Computed values

Ni-Au-Zn compound NiAuZn (space group Cm, monoclinic)
functional: r2SCAN meta-GGA
average atomic basin volume of nickel from Bader analysis: 12.0 Å³
average atomic basin volume of gold from Bader analysis: 18.1 Å³
average atomic basin volume of zinc from Bader analysis: 11.2 Å³

titanium cobalt germanide TiCo4Ge6 (space group I-42m, tetragonal)
functional: r2SCAN meta-GGA
average atomic basin volume of titanium from Bader analysis: 11.2 Å³
average atomic basin volume of cobalt from Bader analysis: 12.3 Å³
average atomic basin volume of germanium from Bader analysis: 16.2 Å³

V-Pd-Cu compound VPd4Cu (space group Pmmm, orthorhombic)
functional: r2SCAN meta-GGA
average atomic basin volume of vanadium from Bader analysis: 10.2 Å³
average atomic basin volume of palladium from Bader analysis: 15.8 Å³
average atomic basin volume of copper from Bader analysis: 11.5 Å³

Ag4FS2 (space group Cmcm, orthorhombic)
functional: r2SCAN meta-GGA
average atomic basin volume of silver from Bader analysis: 18.0 Å³
average atomic basin volume of sulfur from Bader analysis: 20.3 Å³
average atomic basin volume of fluorine from Bader analysis: 12.1 Å³

yttrium aluminum selenide Y5AlSe4 (space group I4/m, tetragonal)
functional: r2SCAN meta-GGA
average atomic basin volume of yttrium from Bader analysis: 16.7 Å³
average atomic basin volume of aluminum from Bader analysis: 35.2 Å³
average atomic basin volume of selenium from Bader analysis: 32.2 Å³

hafnium iron phosphide HfFe5P3 (space group P21/m, monoclinic)
functional: r2SCAN meta-GGA
average atomic basin volume of hafnium from Bader analysis: 12.5 Å³
average atomic basin volume of iron from Bader analysis: 10.2 Å³
average atomic basin volume of phosphorus from Bader analysis: 14.6 Å³

dithallium chromate (space group C2/m, monoclinic)
functional: r2SCAN meta-GGA
average atomic basin volume of thallium from Bader analysis: 27.3 Å³
average atomic basin volume of chromium from Bader analysis: 7.2 Å³
average atomic basin volume of oxygen from Bader analysis: 15.7 Å³

La-Y-Al compound LaYAl2 (space group Fm-3m, cubic)
functional: r2SCAN meta-GGA
average atomic basin volume of lanthanum from Bader analysis: 24.7 Å³
average atomic basin volume of yttrium from Bader analysis: 18.3 Å³
average atomic basin volume of aluminum from Bader analysis: 29.5 Å³

C15H20BrNO3 (space group P21, monoclinic)
functional: r2SCAN+rVV10
average atomic basin volume of carbon from Bader analysis: 9.4 Å³
average atomic basin volume of hydrogen from Bader analysis: 5.9 Å³
average atomic basin volume of oxygen from Bader analysis: 15.9 Å³
average atomic basin volume of nitrogen from Bader analysis: 12.4 Å³
average atomic basin volume of bromine from Bader analysis: 33.8 Å³

RbCdRhBr6 (space group P312)
functional: r2SCAN+rVV10
average atomic basin volume of rubidium from Bader analysis: 29.3 Å³
average atomic basin volume of cadmium from Bader analysis: 17.1 Å³
average atomic basin volume of rhodium from Bader analysis: 14.6 Å³
average atomic basin volume of bromine from Bader analysis: 36.5 Å³

ScPdIn (space group P-62m)
functional: r2SCAN meta-GGA
average atomic basin volume of scandium from Bader analysis: 11.8 Å³
average atomic basin volume of palladium from Bader analysis: 24.0 Å³
average atomic basin volume of indium from Bader analysis: 22.3 Å³

ZrIrPdIn (space group F-43m)
functional: r2SCAN meta-GGA
average atomic basin volume of zirconium from Bader analysis: 12.8 Å³
average atomic basin volume of iridium from Bader analysis: 23.0 Å³
average atomic basin volume of palladium from Bader analysis: 18.4 Å³
average atomic basin volume of indium from Bader analysis: 15.8 Å³

Ba-Mg-Rh-In compound BaMgRhIn3 (space group Pmma, orthorhombic)
functional: r2SCAN meta-GGA
average atomic basin volume of barium from Bader analysis: 28.6 Å³
average atomic basin volume of magnesium from Bader analysis: 7.0 Å³
average atomic basin volume of rhodium from Bader analysis: 27.0 Å³
average atomic basin volume of indium from Bader analysis: 29.5 Å³

CaCuO2 (space group P21/m)
functional: r2SCAN+U
average atomic basin volume of calcium from Bader analysis: 11.1 Å³
average atomic basin volume of copper from Bader analysis: 11.3 Å³
average atomic basin volume of oxygen from Bader analysis: 13.4 Å³

Ba-Ca-Al-Sn compound Ba4CaAl5Sn (space group P-6m2, hexagonal)
functional: r2SCAN meta-GGA
average atomic basin volume of barium from Bader analysis: 29.8 Å³
average atomic basin volume of calcium from Bader analysis: 18.4 Å³
average atomic basin volume of aluminum from Bader analysis: 27.7 Å³
average atomic basin volume of tin from Bader analysis: 62.5 Å³

BaIrSn (space group P21/c)
functional: r2SCAN meta-GGA
average atomic basin volume of barium from Bader analysis: 28.7 Å³
average atomic basin volume of iridium from Bader analysis: 30.3 Å³
average atomic basin volume of tin from Bader analysis: 30.0 Å³

Ca3Au2Bi (space group P-3m1)
functional: r2SCAN meta-GGA
average atomic basin volume of calcium from Bader analysis: 14.5 Å³
average atomic basin volume of gold from Bader analysis: 34.5 Å³
average atomic basin volume of bismuth from Bader analysis: 45.2 Å³

Bi3O7Si (space group P63, hexagonal)
functional: r2SCAN meta-GGA
average atomic basin volume of bismuth from Bader analysis: 17.3 Å³
average atomic basin volume of silicon from Bader analysis: 2.8 Å³
average atomic basin volume of oxygen from Bader analysis: 14.0 Å³

Na2MnBr2Cl2 (space group Cmmm)
functional: r2SCAN+U+rVV10
average atomic basin volume of sodium from Bader analysis: 9.1 Å³
average atomic basin volume of manganese from Bader analysis: 12.0 Å³
average atomic basin volume of bromine from Bader analysis: 38.6 Å³
average atomic basin volume of chlorine from Bader analysis: 33.2 Å³

gold rhodium telluride AuRhTe2 (space group R-3m, rhombohedral)
functional: r2SCAN+rVV10
average atomic basin volume of gold from Bader analysis: 33.7 Å³
average atomic basin volume of rhodium from Bader analysis: 17.6 Å³
average atomic basin volume of tellurium from Bader analysis: 27.4 Å³

silver(I) hexafluorophosphate (space group Fm-3m, cubic)
functional: r2SCAN meta-GGA
average atomic basin volume of silver from Bader analysis: 21.1 Å³
average atomic basin volume of phosphorus from Bader analysis: 2.2 Å³
average atomic basin volume of fluorine from Bader analysis: 14.8 Å³

Sr-Pt-Au-Ga compound Sr2PtAu3Ga4 (space group P-4m2, tetragonal)
functional: r2SCAN meta-GGA
average atomic basin volume of strontium from Bader analysis: 18.6 Å³
average atomic basin volume of platinum from Bader analysis: 25.3 Å³
average atomic basin volume of gold from Bader analysis: 27.1 Å³
average atomic basin volume of gallium from Bader analysis: 16.5 Å³

Ca-Rh-Ag compound Ca4RhAg2 (space group R-3m, rhombohedral)
functional: r2SCAN meta-GGA
average atomic basin volume of calcium from Bader analysis: 16.3 Å³
average atomic basin volume of rhodium from Bader analysis: 33.5 Å³
average atomic basin volume of silver from Bader analysis: 43.4 Å³

C14H15NO2S2 (space group P21, monoclinic)
functional: r2SCAN+rVV10
average atomic basin volume of carbon from Bader analysis: 11.3 Å³
average atomic basin volume of hydrogen from Bader analysis: 6.5 Å³
average atomic basin volume of oxygen from Bader analysis: 18.5 Å³
average atomic basin volume of nitrogen from Bader analysis: 16.2 Å³
average atomic basin volume of sulfur from Bader analysis: 12.2 Å³